compound; method; result
monolayer MoTe2 on TaN(100); r2SCAN+rVV10; "spacing 2.88 Å; work function of the contact 3.08 eV; change of vacuum level on adding the sheet 1.06 eV"
Au(111) on Ti-ended Ti5Si3(0001) (Mn5Si3 structure); r2SCAN+rVV10; spacing 1.33 Å
Ni (001) coating on C-terminated WC (0001) (tungsten carbide structure); r2SCAN+rVV10; spacing 1.18 Å
Co (0001) coating on KCl (001) (rock salt structure); r2SCAN+rVV10; spacing 2.78 Å
Ir (111) coating on Ga2O3 (010) (β-gallia structure); r2SCAN+rVV10; spacing 2.04 Å
Pb (001) coating on Si2N2O (110) (sinoite structure); r2SCAN+rVV10; spacing 2.13 Å
Mg(0001) on MgSiN2(100) (β-NaFeO2 structure); r2SCAN+rVV10; spacing 2.03 Å